## triclinic C₁₀H₈BCl₂N₂ (P-1)
rVV10 results
conventional cell volume: 498.1 Å³
number of formula units Z: 2

## monoclinic Y₅ZrGe₃Se₃ (Cm)
r2SCAN meta-GGA results
conventional cell volume: 581.8 Å³
number of atoms in the cell: 24

## rhombohedral ScAlO₃ (R32)
r2SCAN meta-GGA results
conventional cell volume (hexagonal axes, 30 atoms): 303.0 Å³

## hexagonal MgBeSi (P6₃/mmc)
DFT (PBEsol) results
conventional cell volume: 91.62 Å³
number of atoms in the cell: 6
volume per atom: 15.27 Å³

## tetragonal YHfZn₂ (P4/mmm)
r2SCAN meta-GGA results
conventional cell volume: 79.55 Å³
number of atoms in the cell: 4
volume per atom: 19.89 Å³

## tetragonal MgAt₂ (I-42d)
r2SCAN meta-GGA results
conventional cell volume (Z = 4): 552.2 Å³

## monoclinic La₄Fe₆O₁₅ (Cm)
HSE06 hybrid DFT results
conventional cell volume: 682.5 Å³
number of formula units Z: 2
volume per atom: 13.65 Å³

## trigonal Hf₂PtS₂Se₄ (P3m1)
rVV10 results
conventional cell volume (Z = 1): 212.3 Å³
volume per atom: 23.58 Å³

## PbCr2S4 (P2/m)
r2SCAN+rVV10 results
conventional cell volume (Z = 1): 146.0 Å³

## Co6Pt2SiGe3 (P3m1)
DFT (PBEsol) results
conventional cell volume: 145.7 Å³
number of formula units Z: 1

## K2HgSe2 (C2/m)
DFT (PBEsol) results
conventional cell volume (10 atoms): 368.9 Å³
volume per atom: 36.89 Å³

## monoclinic CoPd₄ (C2/m)
SevenNet-0 (machine-learned potential) results
conventional cell volume: 148.1 Å³
number of atoms in the cell: 10
volume per atom: 14.81 Å³